DFT results

Formula; Space group; Method; Result
Ga₂Pd₂Lu; I4/mmm, #139; DFT-r2SCAN; unit-cell volume (Z = 2) 176.8 Å³
trigonal GST-225; -; rev-vdW-DF2; unit-cell volume (9 atoms) 271.2 Å³
calcium telluride; P6₃/mmc, #194; DFT-PBEsol; "unit-cell volume 154.4 Å³; number of formula units Z 2; volume per atom 38.61 Å³"
Ga₄CoSr; Pmma, #51; DFT-r2SCAN; unit-cell volume (12 atoms) 221.0 Å³
CdSr₃C₄N₈; R3̄m, #166; DFT-r2SCAN; "unit-cell volume (hexagonal axes) 774.2 Å³; number of atoms in the cell 48"
CrTiO4; I41md; r²SCAN+U; "unit-cell volume (Z = 4) 239.3 Å³; volume per atom 9.970 Å³"
Ba3MgS3Cl2; Pnma; r²SCAN+rVV10; "unit-cell volume (36 atoms) 1017 Å³; volume per atom 28.26 Å³"
Nb5N6; P63/mcm; MACE-MPA-0 (machine-learned potential); "unit-cell volume 248.8 Å³; number of atoms in the cell 22; volume per atom 11.31 Å³"